At the DFT-r2SCAN level, YIrAs (space group I41md) shows a lightness (L*) of 75, a color coordinate a* of -7, a CIELAB b* (+ yellow, − blue) of 7 and a colour coordinate C* (CIELAB) of 10.
At the r2SCAN+rVV10 level, C13H7Cl2FO2 (space group P21) shows an average QTAIM atomic volume of C of 9.7 Å3, an average QTAIM atomic volume of H of 6.6 Å3, an average QTAIM atomic volume of O of 15.4 Å3, an average QTAIM atomic volume of Cl of 30.4 Å3 and an average QTAIM atomic volume of F of 14.3 Å3.
According to MACE-MPA-0 (machine-learned potential), monoclinic Ca2Sc3S6 (space group C2/m) has a GH of 41.41 GPa, a modulus of elasticity (Hill average) of 100.6 GPa, a Voigt-Reuss-Hill Poisson ratio ν_VRH of 0.215, a longitudinal acoustic velocity (polycrystalline average) of 6.343 km s⁻¹, a polycrystalline shear wave velocity of 3.822 km s⁻¹ and a ΘD (elastic) of 451.2 K.
According to DFT-r2SCAN, orthorhombic CuHPO3·2H2O (space group P2_12_12_1) has an electron occupation of the 3d subshell per copper atom of 9.2, an occupied Cu 3d band center relative to the valence band maximum of -1.82 eV, an electron occupation of the 1s subshell per hydrogen atom of 0.5, an occupied H 1s band center relative to the valence band maximum of -6.45 eV, an electron occupation of the 3p subshell per phosphorus atom of 1.5 and an occupied P 3p band center relative to the valence band maximum of -5.97 eV.
At the DFT-r2SCAN level, cubic Laves phase CaPd2 shows a bulk modulus of 105 GPa.
At the MACE-MPA-0 (machine-learned potential) level, Zn4NiAu (space group P4/mmm) shows a lowest optical-branch frequency at the BZ center (negative for an imaginary mode) of 68.89 cm⁻¹.
According to OFR2, rock-salt argentous fluoride (space group Fm-3m) has an E_f of -0.91 eV/atom. Measurements on AgF (Fm-3m) find a formation enthalpy of -204.6 kJ/mol (298 K).
At the MS-B86bl level, Ba3ZnSe4 (space group R-3c) (+1.6% uniaxial strain along [0001]) shows an energy at which optical absorption first reaches 10 per micrometre of 3.345 eV, an optical reflectance for 589 nm light of 18.73 %, an index of refraction n for 589 nm light of 2.526, an optical constant k at λ = 589 nm of 0.000, an index of refraction n for 193 nm light of 1.873 and an optical constant k at λ = 193 nm of 2.015.